DFT results

Tl4NdTe5 (space group R-3m) by DFT (r2SCAN) -> volume of the unit cell (hexagonal axes) 1045 Å³, number of atoms in the cell 30, volume per atom 34.84 Å³
BiNiO4 (space group I41md) by r²SCAN+U -> volume of the unit cell 281.8 Å³, number of atoms in the cell 24, volume per atom 11.74 Å³
Zr5Ga (space group P4/mmm) by DFT (r2SCAN) -> volume of the unit cell 131.4 Å³, number of atoms in the cell 6
Sc$_{4}$In$_{2}$O$_{9}$ (space group P$\bar{3}$) by DFT (r2SCAN) -> volume of the unit cell 1477 Å³, number of atoms in the cell 120, volume per atom 12.31 Å³
La$_{2}$BC$_{2}$ (space group I4/mmm) by DFT (r2SCAN) -> volume of the unit cell (Z = 2) 173.7 Å³
ZrCr$_{2}$MnO$_{8}$ (space group Cm) by DFT (r2SCAN) -> volume of the unit cell 283.9 Å³, number of atoms in the cell 24, volume per atom 11.83 Å³
Nb$_{2}$Pt (space group I4/mcm) by DFT (PBEsol) -> volume of the unit cell (12 atoms) 208.1 Å³
Sr3CuAu3 (space group C2/m) by DFT (r2SCAN) -> volume of the unit cell (Z = 4) 759.1 Å³, volume per atom 27.11 Å³
TaW$_{2}$ (space group Fmmm) by MACE-MPA-0 (machine-learned potential) -> volume of the unit cell (12 atoms) 201.2 Å³
Ca$_{2}$CdSn (space group Fm$\bar{3}$m) by AM05 -> volume of the unit cell 432.9 Å³, number of formula units Z 4
CsNa2F3 (space group Immm) by r²SCAN+rVV10 -> volume of the unit cell 202.9 Å³, number of formula units Z 2
MoP (space group P63/mmc) by DFT (r2SCAN) -> volume of the unit cell (4 atoms) 57.85 Å³
Cd$_{3}$Zn$_{2}$S$_{5}$ (space group Cm) by PET-OMat-S (machine-learned potential) -> volume of the unit cell 471.8 Å³, number of atoms in the cell 20
C$_{14}$H$_{22}$N$_{2}$NiO$_{4}$S$_{4}$ (space group P$\bar{1}$) by r²SCAN+rVV10 -> volume of the unit cell 460.6 Å³, number of formula units Z 1
InGaSeS$_{2}$ (space group R$\bar{3}$m) by HSE06+D3 -> volume of the unit cell (hexagonal axes, Z = 6) 682.2 Å³
PbCd$_{2}$SeS$_{2}$ (space group Cm) by PET-OMAD-S (machine-learned potential) -> volume of the unit cell (Z = 2) 344.0 Å³
Nb$_{2}$VO$_{3}$ (space group P4/mmm) by r²SCAN+U -> volume of the unit cell (Z = 1) 71.82 Å³
rhombohedral Al$_{4}$C$_{3}$ (space group R$\bar{3}$m) by SOGGA -> volume of the unit cell (hexagonal axes, Z = 3) 240.3 Å³
Na$_{3}$ScBr$_{6}$ (space group P2$_{1}$/c) by r²SCAN+rVV10 -> volume of the unit cell 542.2 Å³, number of formula units Z 2, volume per atom 27.11 Å³
BTe (space group R$\bar{3}$m) by rev-vdW-DF2 -> volume of the unit cell (hexagonal axes) 249.7 Å³, number of atoms in the cell 12
Lu$_{2}$Rh$_{5}$B$_{4}$ (space group Fmmm) by r²SCAN+SOC -> volume of the unit cell 579.5 Å³, number of formula units Z 4, volume per atom 13.17 Å³
KNaCuAs (space group Ama2) by DFT (PBEsol) -> volume of the unit cell (Z = 4) 384.5 Å³
WTaAl10 (space group P312) by DFT (LDA) -> volume of the unit cell (12 atoms) 182.1 Å³
AgHF$_{2}$ (space group R$\bar{3}$m) by DFT (PBEsol) -> volume of the unit cell (hexagonal axes) 165.8 Å³, number of formula units Z 3, volume per atom 13.82 Å³
LuCoH$_{6}$ (space group R$\bar{3}$m) by BLYP -> volume of the unit cell (hexagonal axes, 24 atoms) 177.6 Å³, volume per atom 7.401 Å³
RbNaS (space group P4/nmm) by vdW-DF -> volume of the unit cell 178.2 Å³, number of atoms in the cell 6
RbBaSrO$_{6}$Cl (space group R3m) by DFT (r2SCAN) -> volume of the unit cell (hexagonal axes, 30 atoms) 483.9 Å³, volume per atom 16.13 Å³
Hf3NbCN3 (space group Amm2) by PET-OMat-S (machine-learned potential) -> volume of the unit cell 187.7 Å³, number of formula units Z 2
CuSnO$_{2}$ (space group P4mm) by DFT (LDA) -> volume of the unit cell 58.79 Å³, number of formula units Z 1, volume per atom 14.70 Å³
Nb$_{3}$As (space group Pm$\bar{3}$n) by DFT (PBEsol) -> volume of the unit cell 131.3 Å³, number of atoms in the cell 8
A15 Zr$_{3}$Au by EAM (force field) -> volume of the unit cell 183.9 Å³, number of formula units Z 2, volume per atom 22.98 Å³
layered LiRhO$_{2}$ (space group R$\bar{3}$m) by DFT (PBE) -> volume of the unit cell (hexagonal axes, 12 atoms) 116.5 Å³, volume per atom 9.704 Å³